First-principles data

[PET-MAD-S 1.6 (machine-learned potential)] Li2InGa4 (C2/m) (remark: doubtful: it relaxed to a cell whose proportions differ from the given one's by over 8%): ΔH_f = -0.10 eV/atom
[r2SCAN+rVV10] tetragonal RbFr3Se2 (P-4m2): volume = 49.2 Å3/atom
[r2SCAN] orthorhombic Rh2Pd2CsO8 (Cmcm): bulk elastic modulus = 49 GPa
[optB88-vdW] orthorhombic Al2B3N4P (Imm2): computed min. direct gap = 1.273 eV
[r2SCAN+rVV10] triclinic Cs2(C6HO4Cl2)2(C6H2O4Cl2)·6H2O (P-1): 45 component of the elastic stiffness tensor in Voigt notation = 1.6 GPa, 46 component of the elastic stiffness tensor in Voigt notation = 1.0 GPa, 56 component of the elastic stiffness tensor in Voigt notation = 0.2 GPa
[r2SCAN] tetragonal NbTa4Ge3 (I4/mcm): CIELAB lightness = 78, a* = 2, b* value = 1, CIELAB chroma C* = 2
[r2SCAN+rVV10] hexagonal InSc2S (P6_3/mmc): total magnetic moment per atom = 0.00 Bohr magnetons per atom
[r2SCAN+rVV10] trigonal MgAl2C2(0001)/rhombohedral CaPdF6(01-12) junction: separation work = 2.88 J m⁻², shortest nearest-neighbor distance across the interface = 1.70 Å
[r2SCAN] Au7Zn (Fm-3m): Re(ε) at 633 nm = -13, ε″(633 nm) = 4.1
[PBEsol] tetragonal Al2NaLiSe4 (I-42m), on the lattice of LiAgAl2Se4: C11 = 61.59 GPa, C12 = 52.41 GPa, C13 = 40.95 GPa, C33 = 63.84 GPa, C44 = -1.51 GPa
[r2SCAN] tetragonal SnMgCu2Se4 (P-42m): imaginary part of the interband dielectric function at 0.5 eV = 4.3, imaginary part of the interband dielectric function at 0.75 eV = 4.4, imaginary part of the interband dielectric function at 1 eV = 4.9, imaginary part of the interband dielectric function at 1.25 eV = 6.6, imaginary part of the interband dielectric function at 1.5 eV = 5.7, imaginary part of the interband dielectric function at 2 eV = 3.7
[HSE06 + SOC] orthorhombic HfScCuSe4 (Imma), n-type carriers: Seebeck coefficient at 600 K and a carrier concentration of 1e+18 cm⁻³ = -390 uV/K, Seebeck coefficient at 600 K and a carrier concentration of 1e+19 cm⁻³ = -233 uV/K, Seebeck coefficient at 600 K and a carrier concentration of 1e+20 cm⁻³ = -93 uV/K